Within HSE06, the neutral point defect Zr_Sb (9-fold site) in tetragonal GaZr2Sb3 in P-4m2 (24 atoms per supercell) is found to have a density of states N(E) averaged over approximately E_F ± 0.4 eV of 0.390 states/eV per atom. Within LDA, WMoC in P-3m1 is found to have a density of states N(E) averaged over approximately E_F ± 0.4 eV of 0.502 states/eV per atom. Within mBEEF, the neutral point defect V_Ta (next to 4 Au, 4 Nb and 6 Ta) in tetragonal AuNb2Ta3 in P4/mmm (24 atoms per supercell) is found to have a density of states N(E) averaged over approximately E_F ± 0.4 eV of 0.966 states/eV per atom. The neutral point defect V_Rh in tetragonal RhNb5Ta2 in I4/mmm (32 atoms per supercell) was studied in r2SCAN, where its density of states N(E) averaged over approximately E_F ± 0.4 eV equals 0.891 states/eV per atom. Within optB88-vdW, the point defect Hf_Y in rhombohedral ScYSb2 in R-3m (1/7 substitution) is found to have a density of states N(E) averaged over approximately E_F ± 0.4 eV of 0.208 states/eV per atom. Y6BiO12 in R-3 (-4.5% biaxial strain in the (11-20) plane) was studied in r²SCAN+SOC, where its density of states N(E) averaged over approximately E_F ± 0.4 eV equals 0.482 states/eV per atom, its strain energy per atom equals 46.77 meV atom⁻¹ and its average in-plane normal stress (+ tensile, − compressive) equals -12.31 GPa. Within HSE06, the neutral point defect Zn_Ag in orthorhombic Zn2AgY5 in Fmmm (32 atoms per supercell) is found to have a density of states N(E) averaged over approximately E_F ± 0.4 eV of 0.812 states/eV per atom. monoclinic AlAuAg4Cu3 in Cm was studied in LDA, where its density of states N(E) averaged over approximately E_F ± 0.4 eV equals 0.294 states/eV per atom. The neutral point defect V_Si in trigonal Al6RuSi2 in P31m (27 atoms per supercell) was studied in r2SCAN, where its density of states N(E) averaged over approximately E_F ± 0.4 eV equals 0.344 states/eV per atom. Within HISS, TaMo2MnRu2 in I4/mmm is found to have a density of states N(E) averaged over approximately E_F ± 0.4 eV of 0.539 states/eV per atom. Within HISS, monoclinic Al8CoTi3 in P2/m is found to have a density of states N(E) averaged over approximately E_F ± 0.4 eV of 0.302 states/eV per atom. Within r2SCAN, the neutral point defect V_Bi in trigonal Bi2Sn6Pd in P31m (27 atoms per supercell) is found to have a density of states N(E) averaged over approximately E_F ± 0.4 eV of 0.410 states/eV per atom. Within r2SCAN, cubic CuNb4Te8 in F-43m (with the lattice vectors of V4CuTe8) is found to have a density of states N(E) averaged over approximately E_F ± 0.4 eV of 0.760 states/eV per atom, a VRH shear modulus G of 26.39 GPa, a Hill-averaged Young's modulus of 71.08 GPa, a second-order elastic constant C11 of 109.7 GPa, a second-order elastic constant C12 of 60.94 GPa and a second-order elastic constant C44 of 27.82 GPa. FePt3Ni8 in P2/m (+3% biaxial strain in the (100) plane, other dimensions held) was studied in PBEsol, where its density of states N(E) averaged over approximately E_F ± 0.4 eV equals 1.368 states/eV per atom, its spin polarization near the Fermi level equals -51.86 %, its maximum local spin moment equals 2.981 μ_B and its average in-plane normal stress (+ tensile, − compressive) equals 13.59 GPa. In substituting for Si (4-fold site) in La2Au4GaSi3 in C222 (1 in 9) was studied in r²SCAN+SOC, where its density of states N(E) averaged over approximately E_F ± 0.4 eV equals 0.329 states/eV per atom. TiNb2Ge2 in P4/mbm was studied in LDA, where its density of states N(E) averaged over approximately E_F ± 0.4 eV equals 0.444 states/eV per atom. Within r²SCAN+D3(BJ)-ATM, tetragonal Sn2AuPd9 in P4/mmm is found to have a density of states N(E) averaged over approximately E_F ± 0.4 eV of 0.720 states/eV per atom. orthorhombic PdPt6Fe5 in Cmmm was studied in PBEsol, where its density of states N(E) averaged over approximately E_F ± 0.4 eV equals 0.833 states/eV per atom, its spin polarization near the Fermi level equals -33.40 % and its maximum local spin moment equals 3.054 μ_B. monoclinic Sn2SiGe4C in Cm was studied in MS2, where its density of states N(E) averaged over approximately E_F ± 0.4 eV equals 0.154 states/eV per atom. Within r2SCAN, hexagonal ordered TiSe0.5S0.5 in P-6m2 (m/n superlattice, m = 1, n = 1) is found to have a density of states N(E) averaged over approximately E_F ± 0.4 eV of 0.304 states/eV per atom. MgTi5Ni6 in Immm was studied in r2SCAN, where its density of states N(E) averaged over approximately E_F ± 0.4 eV equals 0.939 states/eV per atom. The neutral point defect La_Y in hexagonal Sn3Y2La3 in P6_3/mcm (32 atoms per supercell) was studied in SCAN+rVV10, where its density of states N(E) averaged over approximately E_F ± 0.4 eV equals 0.875 states/eV per atom. Within LDA, triclinic Zn2Pd3Cu3Ba8 in P1 is found to have a density of states N(E) averaged over approximately E_F ± 0.4 eV of 0.655 states/eV per atom. Within TM, CuPbSeTe in Pmc21 (on the lattice of SnPbSeTe) is found to have a density of states N(E) averaged over approximately E_F ± 0.4 eV of 0.803 states/eV per atom.